Compound, Space group, System, Functional, Remark, Result
Y₅Mg₄Zr, P4/mmm, -, DFT (r2SCAN), "metallic, and in good metals electrons carry most of the heat", bulk modulus divided by modulus of rigidity 1.76; longitudinal speed of sound 4.62 km/s; transverse wave speed c_T 2.62 km/s; Debye sound velocity v_D 2.92 km/s; T_D 287 K; glass limit of κ_lat 0.60 W/m·K
BiAuS2, Cm, -, r2SCAN+rVV10, -, mean Bader effective charge Q_B of Bi 1.28 e; mean Bader effective charge Q_B of Au 0.12 e; mean Bader effective charge Q_B of S -0.70 e
Li₄ZrRuO₆, C2, -, DFT (r2SCAN), -, ΔH_f -2.30 eV per atom
BaP2O4H4, Ccce, -1% uniaxial strain along [001], r2SCAN+D4, -, electron band mass 0.72 m₀